r²SCAN gives monoclinic Nb₃W₂Mo in No. 10 (+0.75% uniaxial deformation along [001]) a minimum optical phonon frequency ω_min at the Γ point (imaginary modes negative) of 104.8 cm⁻¹. GGA-PBEsol predicts that hexagonal ordered Si₀.₅Ge₀.₅ in No. 187 has a minimum optical phonon frequency ω_min at the Γ point (imaginary modes negative) of 60.21 cm⁻¹. GGA-PBEsol gives ZnLa2 in Cmcm a minimum optical phonon frequency ω_min at the Γ point (imaginary modes negative) of 15.20 cm⁻¹. r²SCAN gives tetragonal CaSn₂Sb in No. 123 (-4.5% (001) biaxial strain) a minimum optical phonon frequency ω_min at the Γ point (imaginary modes negative) of 40.82 cm⁻¹. GGA-PBEsol gives tetragonal AuInPd₂ in No. 123 a minimum optical phonon frequency ω_min at the Γ point (imaginary modes negative) of 108.8 cm⁻¹. r²SCAN predicts that rhombohedral K₂LuTlI₆ in No. 146 has a minimum optical phonon frequency ω_min at the Γ point (imaginary modes negative) of 28.97 cm⁻¹, a relative permittivity εr (electronic contribution, averaged over directions) of 3.513, a n∞ (orientational average) of 1.874 and a double refraction (ne − no) of 0.003. r²SCAN predicts that monoclinic Cd₃Pt₆CoNi₂ in No. 12 (remark: doubtful: the result may have an error that comes from the set-up or the analysis) has a minimum optical phonon frequency ω_min at the Γ point (imaginary modes negative) of -200.9 cm⁻¹. PET-OMAD-S (machine-learned potential) predicts that orthorhombic SrAg₂GaSn in No. 44 has a minimum optical phonon frequency ω_min at the Γ point (imaginary modes negative) of 61.24 cm⁻¹. rVV10 gives Hf2SnS2Se4 in P3m1 (+2% uniaxial strain along [11-20]) a minimum optical phonon frequency ω_min at the Γ point (imaginary modes negative) of 17.28 cm⁻¹. r²SCAN predicts that orthorhombic Ga₄N₃As in No. 25 has a minimum optical phonon frequency ω_min at the Γ point (imaginary modes negative) of 94.54 cm⁻¹. r²SCAN gives monoclinic In₃GaSeS₃ in No. 6 (-3% (001) biaxial strain) a minimum optical phonon frequency ω_min at the Γ point (imaginary modes negative) of 45.08 cm⁻¹. GGA-PBEsol gives AlBP2 in P-4m2 (at 12 GPa) a minimum optical phonon frequency ω_min at the Γ point (imaginary modes negative) of 146.8 cm⁻¹. GGA-PBEsol gives ilmenite CdSnO3 in R-3 (+0.75% uniaxial strain along [11-20]) a minimum optical phonon frequency ω_min at the Γ point (imaginary modes negative) of 102.3 cm⁻¹. HSE06 gives trigonal PbGe₃C₂ in No. 156 (pressure: 5 GPa) a minimum optical phonon frequency ω_min at the Γ point (imaginary modes negative) of 58.38 cm⁻¹. GGA-PBEsol gives In2GaAlTe4 in C2 a minimum optical phonon frequency ω_min at the Γ point (imaginary modes negative) of 23.52 cm⁻¹. SevenNet-l3i5 (machine-learned potential) predicts that monoclinic Li₂Ga₂SeTe₃ in No. 5 has a minimum optical phonon frequency ω_min at the Γ point (imaginary modes negative) of 49.98 cm⁻¹. rVV10 predicts that trigonal Ti₂Sn₂S₇Se in No. 156 has a minimum optical phonon frequency ω_min at the Γ point (imaginary modes negative) of -29.79 cm⁻¹. rVV10 gives monoclinic CoPtSe₄ in No. 10 (+3% strain along the [010] axis, no transverse cell relaxation) a minimum optical phonon frequency ω_min at the Γ point (imaginary modes negative) of 102.7 cm⁻¹. SevenNet-l3i5 (machine-learned potential) predicts that cubic Hf₄CF₃ in No. 221 has a minimum optical phonon frequency ω_min at the Γ point (imaginary modes negative) of -55.29 cm⁻¹. r²SCAN gives tetragonal MgAg₂SnTe₄ in No. 82 a minimum optical phonon frequency ω_min at the Γ point (imaginary modes negative) of 27.98 cm⁻¹, an isotropic average of the lattice thermal conductivity tensor at 300 K of 1.428 W/m-K, a lattice thermal conductivity perpendicular to the c axis at 300 K of 1.426 W/m-K, a lattice thermal conductivity κL along c at 300 K of 1.432 W/m-K and a direction-averaged lattice contribution to the thermal conductivity at 300 K with every element isotopically pure of 1.434 W/m-K. PET-OMat-S (machine-learned potential) predicts that rhombohedral KYIn₂Br₆ in No. 146 has a minimum optical phonon frequency ω_min at the Γ point (imaginary modes negative) of 33.77 cm⁻¹. PET-MAD-S 1.6 (machine-learned potential) gives tetragonal Ta₂Sn in No. 139 a minimum optical phonon frequency ω_min at the Γ point (imaginary modes negative) of 122.7 cm⁻¹. r2SCAN+D3(BJ) predicts that Ga2Sb2SeSTe4 in P2/m has a minimum optical phonon frequency ω_min at the Γ point (imaginary modes negative) of -89.83 cm⁻¹. r²SCAN predicts that L12 TiRh₃ (+3% uniaxial deformation along [111]) has a minimum optical phonon frequency ω_min at the Γ point (imaginary modes negative) of 143.0 cm⁻¹.